GeP2 in Pbam; r2SCAN+rVV10; incompressibility: 28 GPa